| Compound | Symmetry | Method | Remark | Result |
|---|---|---|---|---|
| YAuO<sub>2</sub> | P6<sub>3</sub>/mmc | MACE-MPA-0 (machine-learned potential) | - | unit cell volume (8 atoms) 136.7 Å³ |
| Zn<sub>2</sub>CdS<sub>3</sub> | Cmc2<sub>1</sub> | SevenNet-l3i5 (machine-learned potential) | - | volume of the conventional unit cell 529.6 Å³; number of atoms in the cell 24 |
| Bi2Si3O9 | P63/m | PBE+D3 | - | unit cell volume 398.2 Å³; number of atoms in the cell 28; volume per atom 14.22 Å³ |
| AgAlTe<sub>2</sub> | Pmn2<sub>1</sub> | DFT-r2SCAN | - | cell volume (8 atoms) 248.4 Å³; volume per atom 31.05 Å³ |
| monoclinic PtCo2NiIrAl5 | Cm | DFT-r2SCAN | doubtful | unit-cell volume (40 atoms) 508.0 Å³ |
| Y<sub>3</sub>In<sub>5</sub>O<sub>12</sub> | Ia-3d | DFT-r2SCAN | - | cell volume 2198 Å³; number of formula units Z 8 |
| YNi2Ga3 | P6/mmm | DFT-r2SCAN | - | conventional cell volume 278.1 Å³; number of formula units Z 3 |
| Y<sub>4</sub>MgPt<sub>4</sub>Sn | P4/mbm | DFT-r2SCAN | - | unit cell volume 439.8 Å³; number of formula units Z 2; volume per atom 21.99 Å³ |
| Cs<sub>2</sub>CdTiO<sub>4</sub> | I-4 | DFT-PBEsol | - | cell volume V 316.9 Å³; number of atoms in the cell 16 |
| Rb2SnI4Cl2 | I4/mmm | DFT-r2SCAN | - | volume of the unit cell 714.6 Å³; number of atoms in the cell 18 |
| antiperovskite Mg<sub>3</sub>NBi | - | PET-OMat-S+D3(BJ) (machine-learned potential) | - | conventional cell volume (5 atoms) 83.57 Å³ |
| AgIn11(PF6)12 | P-3m1 | DFT-r2SCAN | - | unit cell volume (96 atoms) 1418 Å³; volume per atom 14.77 Å³ |